DFT results

Compound, Space group, Method, Result
SnAg₂AsS₄, P1, r²SCAN, N(E_F) 0.56 per eV per atom
Mg₅Cd₂Se₇, R3m, AM05, m_e* 0.16 m0